bixbyite In2O3 (space group Ia-3), O vacancy | DD-RSH-CAM (remark: further charges may be stable) | zero phonon line (hole capture at charge +1) 3.25 eV | relaxation energy (hole capture at charge +1) 0.62 eV | mean phonon energy (hole capture at charge +1) 49 meV | lower bound on the Huang Rhys factor (hole capture at charge +1) 12.6 | classical barrier to nonradiative capture (hole capture at charge +1) 2.80 eV | emission peak if radiative (hole capture at charge +1) 2.63 eV
Sr4Ta2O9 (space group #176), point defect Ta(Sr), site 2b at 0 0 0 | r2SCAN with HSE06 band edges (remark: From another starting structure this defect rearranged the whole cell, so a lower form exists, its energies are upper limits, and its levels may be wrong) | zero phonon line (hole capture at charge +2) 4.21 eV | relaxation energy (hole capture at charge +2) 0.81 eV | mean phonon energy (hole capture at charge +2) 82 meV | lower bound on the Huang Rhys factor (hole capture at charge +2) 9.9 | emission peak if radiative (hole capture at charge +2) 3.40 eV
zinc tantalate (space group #136), point defect Ta(Zn) | r2SCAN with HSE06 band edges | zero phonon line (hole capture at charge +2) 3.65 eV | relaxation energy (hole capture at charge +2) 1.07 eV | mean phonon energy (hole capture at charge +2) 71 meV | lower bound on the Huang Rhys factor (hole capture at charge +2) 15.1 | classical barrier to nonradiative capture (hole capture at charge +2) 1.55 eV | emission peak if radiative (hole capture at charge +2) 2.58 eV
CaInF5 (space group #15), point defect F(i) | r2SCAN with HSE06 band edges | zero phonon line (electron capture at charge 0) 5.46 eV | relaxation energy (electron capture at charge 0) 3.58 eV | emission peak if radiative (electron capture at charge 0) 1.88 eV | emission width at 300 K (electron capture at charge 0) 1.07 eV
orthorhombic perovskite YGaO3, point defect N(O), site 8d at 0.2 0.55 0.7 | r2SCAN with HSE06 band edges | zero phonon line (electron capture at charge 0) 3.43 eV
K3Sm(PO4)2 (space group #11), point defect V(Sm) | r2SCAN with HSE06 band edges (remark: further charges may be stable; By its imaginary polar vibration the perfect crystal would distort at 0 K, and these numbers are for the undistorted form) | zero phonon line (electron capture at charge -2) 4.26 eV | relaxation energy (electron capture at charge -2) 1.50 eV | mean phonon energy (electron capture at charge -2) 76 meV | lower bound on the Huang Rhys factor (electron capture at charge -2) 19.8 | classical barrier to nonradiative capture (electron capture at charge -2) 1.26 eV | emission peak if radiative (electron capture at charge -2) 2.75 eV
pabstite (BaSnSi3O9), point defect Al(Sn) | r2SCAN with HSE06 band edges (remark: further charges may be stable) | zero phonon line (electron capture at charge 0) 3.92 eV | relaxation energy (electron capture at charge 0) 1.33 eV | mean phonon energy (electron capture at charge 0) 82 meV | lower bound on the Huang Rhys factor (electron capture at charge 0) 16.3 | classical barrier to nonradiative capture (electron capture at charge 0) 1.25 eV | emission peak if radiative (electron capture at charge 0) 2.58 eV
AcSF (space group #129), point defect Fe(Ac) | r2SCAN with HSE06 band edges | zero phonon line (electron capture at charge 0) 1.56 eV | relaxation energy (electron capture at charge 0) 0.97 eV | mean phonon energy (electron capture at charge 0) 20 meV | lower bound on the Huang Rhys factor (electron capture at charge 0) 48.4 | classical barrier to nonradiative capture (electron capture at charge 0) 0.09 eV | emission peak if radiative (electron capture at charge 0) 0.58 eV
strontium lanthanum gallate (space group #107), point defect Sr(La) | r2SCAN with HSE06 band edges | zero phonon line (electron capture at charge 0) 3.94 eV | relaxation energy (electron capture at charge 0) 1.09 eV | mean phonon energy (electron capture at charge 0) 46 meV | lower bound on the Huang Rhys factor (electron capture at charge 0) 23.6 | classical barrier to nonradiative capture (electron capture at charge 0) 1.88 eV | emission peak if radiative (electron capture at charge 0) 2.86 eV
BiRhSe (space group P213), Rh vacancy | r2SCAN with HSE06 band edges (remark: further charges may be stable) | zero phonon line (electron capture at charge 0) 0.37 eV | relaxation energy (electron capture at charge 0) 0.04 eV | emission peak if radiative (electron capture at charge 0) 0.33 eV | emission width at 300 K (electron capture at charge 0) 0.11 eV
Cu6TaNbSe8 (space group #216), point defect Mg(Cu) | r2SCAN with HSE06 band edges (remark: further charges may be stable) | zero phonon line (hole capture at charge 0) 1.42 eV | relaxation energy (hole capture at charge 0) 0.11 eV | mean phonon energy (hole capture at charge 0) 32 meV | lower bound on the Huang Rhys factor (hole capture at charge 0) 3.6 | classical barrier to nonradiative capture (hole capture at charge 0) 3.79 eV | emission peak if radiative (hole capture at charge 0) 1.31 eV
wolframite-type gallium tantalate, point defect O(i) | r2SCAN with HSE06 band edges | zero phonon line (hole capture at charge -2) 2.70 eV | relaxation energy (hole capture at charge -2) 1.23 eV | emission peak if radiative (hole capture at charge -2) 1.48 eV | emission width at 300 K (hole capture at charge -2) 0.64 eV